DFT results

La-Pd-Al compound La4Pd12Al (space group #229) by r2SCAN -> cell volume V 635.5 Å³, number of formula units Z 2
α-GeTe by PBEsol -> cell volume V (hexagonal axes, 6 atoms) 156.8 Å³, volume per atom 26.13 Å³
cesium iron chloride (CsFeCl4) (space group #14) by r2SCAN+U+rVV10 -> cell volume V (Z = 2) 332.5 Å³, volume per atom 27.71 Å³
B27 TiSi by PBEsol -> cell volume V 116.3 Å³, number of atoms in the cell 8
Cd5S2Se2Te (space group R3m) by r2SCAN -> cell volume V (hexagonal axes, 30 atoms) 858.0 Å³, volume per atom 28.60 Å³
MgSnF6 (space group R-3) by HSE06 -> cell volume V (hexagonal axes) 351.1 Å³, number of atoms in the cell 24
V-Co-Al compound VCo3Al2 (space group #123) by PBEsol -> cell volume V (6 atoms) 68.61 Å³, volume per atom 11.44 Å³
cesium iron oxide (CsFeO2) (space group #19) by r2SCAN+rVV10 -> cell volume V 289.0 Å³, number of formula units Z 4
Mo-Ru compound MoRu (space group #187) by LDA -> cell volume V 27.94 Å³, number of formula units Z 1
Mg3SeS2 (space group #164) by r2SCAN -> cell volume V 111.3 Å³, number of atoms in the cell 6
La4N3 (space group Pm-3m) by optB88-vdW -> cell volume V (Z = 1) 146.1 Å³
Sb2S (space group P4/nmm) by r2SCAN+D3(BJ) -> cell volume V (Z = 2) 157.2 Å³
Mo-Ir-Rh compound Mo2IrRh (space group #123) by r2SCAN -> cell volume V 58.47 Å³, number of formula units Z 1
NaO (space group C2/m) by AM05 -> cell volume V 113.0 Å³, number of atoms in the cell 8
Ru-Co-Ni compound Ru4CoNi3 (space group #44) by PBEsol -> cell volume V (16 atoms) 192.0 Å³
Pt3Ni3Cd2 (space group Pmmm) by r2SCAN+rVV10 -> cell volume V 114.6 Å³, number of atoms in the cell 8